According to DFT-r2SCAN, monoclinic Cd3In3As2PSe3 (space group Cm) has a cell volume of 675.8 Å³ and a number of atoms in the cell of 24.
According to DFT-r2SCAN, cubic Be4TeO7 (space group F-43m) has a cell volume (48 atoms) of 435.8 Å³.
According to DFT-r2SCAN, rhombohedral InNiF6 (space group R-3) has a cell volume (hexagonal axes, 24 atoms) of 306.5 Å³ and a volume per atom of 12.77 Å³.
According to PET-MAD-S 1.6 (machine-learned potential), trigonal La2Au2GePb (space group P3m1) has a cell volume of 154.6 Å³ and a number of formula units Z of 1.
According to DFT-r2SCAN, rhombohedral CdIn4As4Te (space group R3m) has a cell volume (hexagonal axes, Z = 3) of 891.5 Å³.
At the DFT-PBEsol level, tetragonal BaTiO2S (space group P4/mmm) shows a cell volume (Z = 1) of 79.55 Å³.
At the vdW-DF-cx level, hexagonal SrMg3Ga2 (space group P6/mmm) shows a cell volume (Z = 1) of 144.7 Å³ and a volume per atom of 24.11 Å³.
According to DFT-PBEsol, orthorhombic Li2ZrO3 (lithium zirconate) (space group Cmmm) has a cell volume of 127.8 Å³ and a number of formula units Z of 2.
According to DFT-PBEsol, orthorhombic ZrSnSi2O8 (space group Immm) has a cell volume (Z = 2) of 243.2 Å³.
According to DFT-r2SCAN, Hf2Cr3Re (space group P63/mmc) has a cell volume of 185.3 Å³ and a number of atoms in the cell of 12.
According to r2SCAN+rVV10, orthorhombic Fr2U2S5 (space group Cmce) has a cell volume (Z = 4) of 1015 Å³.
At the MS2 level, Heusler Ni2MnSn (space group Fm-3m) shows a cell volume (16 atoms) of 212.8 Å³.